- Pt3Ni3Mg2 [Pmmm], on the lattice of Pt3Ni3Zn2: r2SCAN magnetic moment 0.3 μB per atom
- Pd8AgSi2 [Immm]: r2SCAN resistivity times mean free path along worst axis 16.8 ×10⁻¹⁶ Ω m²
- BaLa3Se4 [P63/mmc]: r²SCAN+rVV10 band centre from the Fermi level (filled shells, Se 4p) -4.22 eV
- Fe2TiTe3 [P21/m]: r²SCAN+rVV10 calculated layer band gap 0.00 eV
- Ca2MoO5 [C2], at 9 GPa: HSEsol lowest optical phonon at the zone centre (negative if imaginary) 162.2 cm⁻¹
- Ag2GeS3 [Cmc21]: r²SCAN+SOC (remark: The undoped crystal's own electrons and holes change the coefficient by 10 μV/K or more up to 10¹⁸ per cm³ at 900 K, and the second set's often at heavier doping and lower temperature too. Those values hang on the gap, and on giving electrons and holes the same relaxation time. r2SCAN usually makes a gap too narrow. HSE06 gives these bands a gap of 1.62 eV) undoped conductivity over relaxation time (600 K) 0.00066 ×10¹⁸ per Ω m s, undoped conductivity over relaxation time (900 K) 0.023 ×10¹⁸ per Ω m s
- Ti2PtPdGa2 [P-6m2]: PET-MAD-S 1.6 (machine-learned potential) volume 15 Å³ per atom
- cubic GaAs(100)/tetragonal CdSnP2(100) stack, fit 3: HSE06 (remark: not checked against measurements) valence offset (film less substrate) 0.29 eV, conduction offset (film less substrate) 0.42 eV